Simulation summary

* RbCr₂F₁₂ in P1, triclinic: r2SCAN+U+rVV10 density of states at the Fermi level 0.49 per eV per atom
* Co₂SbTe in P-6m2, hexagonal: r2SCAN meta-GGA TC 576 K, mean-field transition temperature TMF 744 K, Weiss temperature θW 744 K, total magnon bandwidth W_mag 673 meV
* TaTi₂MoCo₂ in Fmm2, orthorhombic: r2SCAN+rVV10 volume per atom 14.3 Å3/atom
* interface of Zn₀.₆₂₅Mg₀.₃₇₅S₀.₁₂₅Se₀.₈₇₅ with ZnS₀.₁₂₅Se₀.₈₁₂₅Te₀.₀₆₂₅ on a (001) GaAs substrate: HSE06 with spin–orbit coupling ΔEc (second layer relative to the first layer) -0.070 eV, ΔEv (first layer relative to the second layer) -0.472 eV, calculated Eg(first layer) 2.747 eV, calculated Eg(second layer) 2.205 eV